Calculated properties

Formula & Symmetry & Case & Theory & Remark & Total magnetic moment per atom [μ_B/atom] \\
\hline
AgMn2GaSe4 & I-42m & - & hybrid DFT (HSE06) & not the ground state & 1.25 \\
RuWO$_4$N & C2, #5 & - & r²SCAN+rVV10 & - & 0.00 \\
Dy$_2$CrO$_6$ & C2/c, #15 & - & DFT (r2SCAN) & 4f moments left out & 0.00 \\
Mg$_2$MnTi$_3$O$_8$ & R$\bar{3}$m, #166 & - & DFT (r2SCAN) & - & 0.21 \\
orthorhombic perovskite ScVO$_3$ & - & - & DFT-PBEsol & - & 0.40 \\
Ra2AmMoO6 & Fmmm & - & r²SCAN+U & - & 0.00 \\
YNi$_4$Ge$_2$ & P4$_2$/mnm, #136 & - & DFT (r2SCAN) & - & 0.00 \\
Sr$_6$ScRu$_2$O$_{12}$ & C2/m, #12 & - & DFT (r2SCAN) & - & 0.24 \\
Fe$_4$PdPt$_{15}$ & P4/mmm, #123 & - & DFT (r2SCAN) & - & 0.00 \\
GdLuO$_3$ & P3m1, #156 & 1/1 superlattice & hybrid DFT (HSE06) & - & 1.40 \\
CoSnF$_6$ & R$\bar{3}$, #148 & - & DFT (r2SCAN) & - & 0.38 \\
C14H10Br4FeS9 & P-1 & at 4 GPa & rVV10 & - & 0.13 \\
Cs2Li2RhO4 & Immm & +3% biaxial strain in the (001) plane, other dimensions held & DFT (r2SCAN) & - & 0.11 \\
Tm$_2$Te$_4$O$_{11}$ & C2/c, #15 & - & r²SCANh & 4f moments left out & 0.00 \\
HgMn$_3$Se$_3$Te & P3m1, #156 & - & optB88-vdW+SOC & not the ground state & 1.87 \\
Na2FeAtO6 & P21/c & - & r²SCAN+U & - & 0.00 \\
NaSrPuCl$_6$ & P$\bar{3}$1c, #163 & - & r²SCAN+U & - & 0.56 \\
Zr26TiO54 & Fm-3m & - & DFT (r2SCAN) & - & 0.00 \\
Mg$_2$Al$_3$CrS$_8$ & R$\bar{3}$m, #166 & - & DFT (r2SCAN) & - & 0.00 \\
CuN$_3$ & I4$_1$/amd, #141 & - & r²SCAN+rVV10 & - & 0.00 \\
NaFe$_4$Sb$_{12}$ skutterudite & - & - & DFT (r2SCAN) & - & 0.00 \\
LiCu$_2$Ge & Fm$\bar{3}$m, #225 & - & DFT (r2SCAN) & - & 0.00 \\
Cs$_2$PuCl$_6$ & P$\bar{3}$m1, #164 & biaxially strained by +0.8% in the (11$\bar{2}$0) plane & hybrid DFT (HSE06) & - & 0.44 \\
BePo & F$\bar{4}$3m, #216 & - & HSE06+D3 & - & 0.00 \\
CuHfVO$_5$ & P$\bar{3}$m1, #164 & - & DFT (r2SCAN) & - & 0.00 \\
CoPd$_3$In$_2$ & Cm, #8 & - & DFT-PBEsol & - & 0.24 \\
HfMnGe & Pnma & - & DFT (r2SCAN) & - & 0.00 \\
SnMoO$_4$ & Pnna, #52 & - & DFT (r2SCAN) & - & 0.00 \\
Rb$_2$NpIr$_3$O$_{12}$ & R$\bar{3}$m, #166 & - & DFT (r2SCAN) & - & 0.03 \\
Sr2LuWO6 & C2/m & - & r²SCAN+U & - & 0.00 \\
CoGaNbS4 & P-3m1 & - & r²SCAN+rVV10 & - & 0.09 \\
CrPdPt$_4$ & Pmmm, #47 & - & DFT (r2SCAN) & - & 0.00 \\